Simulation summary

Cd5Se3Te2 (R3m), -0.75% uniaxial strain along [0001]
functional: DFT-r2SCAN
total energy per atom referenced to zero strain: 0.300 meV per atom
uniaxial stress (tension positive): -0.410 GPa

ordered Hg0.5Zn0.5S0.5Se0.5 (#156), +1% (0001) biaxial strain
functional: PET-MAD-S 1.6+D3(BJ) (machine-learned potential)
total energy per atom referenced to zero strain: 1.391 meV per atom
mean in-plane stress (negative in compression): 0.905 GPa